First-principles data

Compound; Symmetry; System; Functional; Remark; Result
a-HfO₂-Al₂O₃-Nb₂O₅ (molar ratio 76.5:19.8:3.7); -; -; r2SCAN with HSE06's shift; a learned potential made the glass; "calculated Tauc optical gap 4.64 eV; real part of the refractive index at 633 nm 1.995"
Sr₆Ca₂Mn₅Fe₃O₂₄; No. 3; -; r2SCAN+U; -; "average volume of strontium atoms by Bader partitioning 14.6 Å3; average volume of calcium atoms by Bader partitioning 11.6 Å3; average volume of manganese atoms by Bader partitioning 6.6 Å3; average volume of iron atoms by Bader partitioning 6.6 Å3; average volume of oxygen atoms by Bader partitioning 11.5 Å3"
Au₂ZnSiS₄; No. 82; -; GGA-PBEsol; -; calculated VBM–CBM gap 0.60 eV
LaCoIn₅; No. 123; (001) surface plane, terminated by LaIn over 2 In; r2SCAN meta-GGA; -; electron work function 2.99 eV
ordered ScSe₀.₂S₀.₈; No. 71; -; PET-OMAD-S (machine-learned potential); -; softest optical mode frequency at q = 0 (negative if unstable) 88.42 1/cm
Re₂P₅; No. 2; -; r2SCAN meta-GGA; -; "elastic stiffness constant C44 115 GPa; elastic stiffness constant C55 143 GPa; elastic stiffness constant C66 135 GPa; elastic stiffness constant C14 -0.9 GPa; elastic stiffness constant C15 -2.9 GPa; elastic stiffness constant C16 -9.2 GPa"
La₂FeN₂; No. 139; -; r2SCAN meta-GGA; metallic, and in good metals electrons carry most of the heat; "bulk modulus divided by modulus of rigidity 1.81; longitudinal sound velocity vL 5.37 km s⁻¹; transverse sound velocity 3.03 km s⁻¹; average acoustic velocity 3.37 km s⁻¹; Debye characteristic temperature 386 K; minimum lattice contribution to the thermal conductivity 0.94 W/m·K"
orthorhombic SiSe2; Ibam; Cr on Si's site; r2SCAN+rVV10 with HSE06 band edges; further charges may be stable; luminescence band width at 300 K for capture of an electron by the defect with charge 0 0.31 eV
tetragonal FePt(001) on a zinc-blende BeTe(110) substrate; -; -; r2SCAN+rVV10; this method failed a lab check: work of separation; W_sep 1.83 J m-2
V₈Ga; No. 139; -; r2SCAN meta-GGA; -; "elastic stiffness constant C11 200 GPa; elastic stiffness constant C12 130 GPa; elastic stiffness constant C13 116 GPa; elastic stiffness constant C33 254 GPa; elastic stiffness constant C44 56.2 GPa; elastic stiffness constant C66 45.1 GPa"
NbPdCu₄; No. 216; -; r2SCAN+SOC; -; mean density of states in a window of roughly ±0.4 eV centred on EF 0.512 states/eV per atom
lithium orthoantimonate (Li₃SbO₄); No. 13; F_O, 4g position, fractional coordinates 0.26, 0.14, 0.02, growth environment where the defect forms most readily; r2SCAN with HSE06 band edges; -; "ΔEf(q = +1) with the Fermi energy at the VBM -2.32 eV; ΔEf(q = 0) with the Fermi energy at the VBM 1.89 eV; ΔEf(q = -1) with the Fermi energy at the VBM 5.59 eV"